Computed values

PBEsol predicts that vacancy-ordered double perovskite cesium hexabromostannate has a unit cell volume of 1262 Å³ and a number of atoms in the cell of 36.
PET-MAD-S 1.6 (machine-learned potential) gives rhombohedral indium gallium aluminum phosphide In$_2$Ga$_3$Al$_2$P$_7$ (R3m, rhombohedral) a unit cell volume (hexagonal axes) of 917.7 Å³ and a number of atoms in the cell of 42.
LAK predicts that cubic strontium hydride fluoride (SrHF) (F-43m, cubic) has a cell volume of 198.8 Å³ and a number of formula units Z of 4.
B3LYP gives Re4Si7 (Cm) a volume of the conventional unit cell of 620.8 Å³, a number of atoms in the cell of 44 and a volume per atom of 14.11 Å³.
PBE predicts that rhombohedral tantalum niobium zirconium nitride TaNb$_2$ZrN$_4$ (R3m, rhombohedral) has a volume of the unit cell (hexagonal axes, Z = 3) of 266.2 Å³.
HSE06+D3 predicts that monoclinic lanthanum vanadate has a unit-cell volume of 323.8 Å³ and a number of formula units Z of 4.
r2SCAN predicts that cubic carbon (C) (Fd-3m, cubic) has a volume of the unit cell (8 atoms) of 45.12 Å³.
PBEsol predicts that monoclinic LaHO$_2$ (P2$_1$/m, monoclinic) has a unit-cell volume (8 atoms) of 104.6 Å³.
r2SCAN predicts that rhombohedral BTO has a conventional cell volume (hexagonal axes, 15 atoms) of 195.4 Å³.
PBEsol predicts that monoclinic silver magnesium aluminum telluride AgMgAlTe$_3$ (Cm, monoclinic) has a unit cell volume of 373.1 Å³ and a number of formula units Z of 2.
EAM (force field) gives face-centered cubic ruthenium a unit cell volume (4 atoms) of 57.25 Å³.
MACE-MPA-0 (machine-learned potential) gives magnesiocoulsonite (V$_2$MgO$_4$) (remark: not the ground state) a volume of the conventional unit cell of 637.9 Å³ and a number of atoms in the cell of 56.
r2SCAN predicts that Nb2Zn (I4/mcm) has a unit-cell volume (12 atoms) of 200.7 Å³.
PET-OMAD-S (machine-learned potential) gives tetragonal Mo-Rh-Pt compound Mo$_2$RhPt (P4/mmm, tetragonal) a cell volume (Z = 1) of 58.13 Å³.
MS2 gives tetragonal cadmium zinc oxide CdZn$_3$O$_4$ (P-4m2, tetragonal) a unit-cell volume of 102.8 Å³ and a number of formula units Z of 1.
r2SCAN-L gives tetragonal Mg-Ta-Zr compound MgTa$_2$Zr (P4mm, tetragonal) a cell volume of 79.63 Å³ and a number of atoms in the cell of 4.
r2SCAN gives monoclinic magnesium hafnium oxide Mg$_2$HfO$_4$ (C2/m, monoclinic) a cell volume V of 178.5 Å³, a number of atoms in the cell of 14 and a volume per atom of 12.75 Å³.
r2SCAN predicts that orthorhombic potassium calcium vanadium oxide KCaVO$_4$ (Pnma, orthorhombic) has a unit cell volume of 399.8 Å³ and a number of atoms in the cell of 28.
PBEsol gives monoclinic yttrium gallium aluminum nitride YGaAl$_2$N$_4$ (C2/m, monoclinic) a volume of the conventional unit cell (Z = 2) of 162.5 Å³.
PBEsol gives orthorhombic magnesium cadmium oxide Mg$_4$CdO$_5$ (Immm, orthorhombic) a unit cell volume of 203.9 Å³ and a number of formula units Z of 2.
PBEsol predicts that hexagonal Cr-Al compound CrAl$_5$ (P-62m, hexagonal) has a unit cell volume (Z = 1) of 87.88 Å³ and a volume per atom of 14.65 Å³.
rVV10 gives tetragonal hydrogen (H) (I4/mmm, tetragonal) (remark: doubtful: two programs disagree under rVV10) a volume of the conventional unit cell (4 atoms) of 42.83 Å³ and a volume per atom of 10.71 Å³.
PBEsol gives monoclinic scandium hafnium carbide Sc$_4$Hf$_2$C$_5$ (C2/m, monoclinic) a unit-cell volume (22 atoms) of 304.5 Å³.
r2SCAN gives orthorhombic Ga$_2$GeO$_5$ (Pbcm, orthorhombic) a cell volume (Z = 4) of 396.2 Å³ and a volume per atom of 12.38 Å³.
SevenNet-0 (machine-learned potential) gives monoclinic tantalum hafnium chromium antimonide Ta$_3$Hf$_2$CrSb$_2$ (Pm, monoclinic) a cell volume V of 151.9 Å³ and a number of formula units Z of 1.
r2SCAN predicts that Cs2NaSb (F-43m) has a unit cell volume of 658.1 Å³, a number of atoms in the cell of 16 and a volume per atom of 41.13 Å³.
r2SCAN predicts that cubic Ca-Y-Cu compound CaYCu$_4$ (F-43m, cubic) has a conventional cell volume of 407.6 Å³ and a number of atoms in the cell of 24.
r2SCAN+rVV10 predicts that tetragonal Ni-Ag-Cu compound NiAgCu$_2$ (I4/mmm, tetragonal) has a cell volume V (Z = 2) of 99.30 Å³ and a volume per atom of 12.41 Å³.
LDA gives tetragonal GaB$_4$P$_4$Sb (I-4, tetragonal) a unit-cell volume of 276.7 Å³, a number of formula units Z of 2 and a volume per atom of 13.83 Å³.
PBEsol gives FeMnSe3 (Cmc21) a unit cell volume (Z = 4) of 319.4 Å³.
vdW-DF-C09 predicts that orthorhombic Mg$_4$STe$_3$ (Amm2, orthorhombic) has a volume of the conventional unit cell (16 atoms) of 495.4 Å³.
PBEsol predicts that rhombohedral calcium lanthanum antimonide Ca$_3$LaSb$_3$ (R3c, rhombohedral) has a unit cell volume (hexagonal axes) of 1268 Å³ and a number of atoms in the cell of 42.